Simulation summary

## Li2AgIn in F-43m, No. 216
DFT-LDA results
conventional cell volume (Z = 4): 260.0 Å³

## BaCa3Se4 in P4/mmm, No. 123
r2SCAN meta-GGA results
conventional cell volume: 233.6 Å³
number of formula units Z: 1

## Ba2MgSeO6 in Fm-3m, No. 225
r2SCAN meta-GGA results
volume of the conventional unit cell (Z = 4): 505.6 Å³

## SrCaMgAsBi in Cmc21, No. 36
DFT-LDA results
conventional cell volume (20 atoms): 569.5 Å³

## AsTe2 in P-3m1, No. 164
r2SCAN+D4 results
unit cell volume: 87.09 Å³
number of formula units Z: 1

## AlMoIrRh in Pmmm
PET-OMat-S (machine-learned potential) results
unit cell volume: 58.79 Å³
number of formula units Z: 1

## Na6O(PO4)Cl in F-43m, No. 216
r2SCAN+rVV10 results
volume of the conventional unit cell (52 atoms): 803.9 Å³
volume per atom: 15.46 Å³

## RbNaZnS2 in C2/c, No. 15
r2SCAN meta-GGA results
cell volume (20 atoms): 507.9 Å³